Calculated properties

Formula; Space group; Case; Functional; Remark; Result
Mg4As3; I-43d, #220; -; DFT (r2SCAN); -; "unscreened Drude plasma energy 2.66 eV; lowest plasmon frequency 16.18 eV; percentage of solar radiation absorbed by an opaque slab 61 %; daylight transmission at 10 nm thickness 60 %; mean imaginary dielectric constant ε₂ due to interband transitions at wavelengths of 800 to 2500 nm 15"
hexagonal boron nitride; -; migration of the titanium interstitial, 2+ charge state, unpaired electrons: 2; RPA+ on HSE06's orbitals; this method missed its lab check; Em in the (0 0 1) plane 0.85 eV